First-principles data

PET-OMat-S (machine-learned potential) gives the (110) surface of VMn5Ga4 (P4/mmm) (4.0 Å film) a surface energy per unit area of 1.40 J m-2. r2SCAN+rVV10 gives the (107) surface plane of tetragonal SrY2O2 (I4/mmm, no. 139) a surface energy per unit area of 0.82 J m-2. r2SCAN predicts that the (100) surface of TaFe2 (Fd-3m) has a surface energy per unit area of 3.04 J m-2. r2SCAN predicts that the (010) surface of Ag2Cu2TeO6 (C2/m) (ending in AgCuO2 over TeO2) has a surface energy per unit area of 0.84 J m-2. r2SCAN predicts that the (111) surface plane of cubic Mg4TeO7 (F-43m, no. 216) (remark: may be polar) has a surface energy per unit area of 0.97 J m-2. r2SCAN gives the (001) surface of stannite Cu2ZnGeS4 (I-42m) (remark: may be polar) a surface energy per unit area of 1.30 J m-2. r2SCAN gives the (110) surface of SrIr4B4 (P42/n) (ending in half a plane of Sr over B) a surface energy per unit area of 1.58 J m-2. r2SCAN gives the (100) surface of SrHg3Ti4O12 (Im-3) a surface energy per unit area of 1.55 J m-2. r2SCAN predicts that the (011) surface of Ag2Mg3Cd2I12 (P2/m) (remark: perhaps lowered by a distortion) has a surface energy per unit area of 0.09 J m-2. r2SCAN predicts that the (001) surface of Pt2CuIn (P4/mmm) (ending in half a plane of CuIn over 2 Pt) has a surface energy per unit area of 1.59 J m-2. PBEsol predicts that the (11-20) surface plane of trigonal InMnGaF6 (P312, no. 149) (d_slab = 5.4 Å) has a surface energy per unit area of 0.23 J m-2. r2SCAN+rVV10 predicts that the (10-17) surface plane of rhombohedral Ba5OS4 (R-3m, no. 166) has a surface energy per unit area of 0.49 J m-2. r2SCAN predicts that the (010) surface of ThCo (Cmcm) (ending in Th over Co) has a surface energy per unit area of 0.97 J m-2. r2SCAN predicts that the (001) surface plane of tetragonal CaRu2Si2 (I4/mmm, no. 139) has a surface energy per unit area of 1.30 J m-2. r2SCAN gives the (113) surface plane of tetragonal Mg7In5 (P4/mmm, no. 123) a surface energy per unit area of 0.52 J m-2. r2SCAN predicts that the (102) surface plane of tetragonal NbV5In2 (P-4m2, no. 115) has a surface energy per unit area of 1.96 J m-2.